Calculated properties

Calculations on Ag2ZrBr6 (No. 148) with r²SCAN+rVV10 yield a volume of the conventional unit cell (hexagonal axes) of 766.8 Å³, a number of formula units Z of 3 and a volume per atom of 28.40 Å³.